First-principles data

compound; symmetry; system; functional; remark; trapping energy [eV]
tetragonal SrHfO3; I4/mcm, No. 140; electron self-trapping; DFT (r2SCAN); "The perfect crystal gains by a distortion that a defect or a carrier set off in another calculation, so it is probably unstable at 0 K, and these numbers are for the undistorted form; no self-trapped carrier was found"; 0.00
BiSb3Te6; Cm, No. 8; hole self-trapping; r2SCAN+rVV10; no self-trapped carrier was found; 0.00
Ba3In2P4; C2/c, No. 15; hole self-trapping; r2SCAN+rVV10; no self-trapped carrier was found; 0.00
CuZn2InSe4; I-42m, No. 121; hole self-trapping; DFT (r2SCAN); no self-trapped carrier was found; 0.00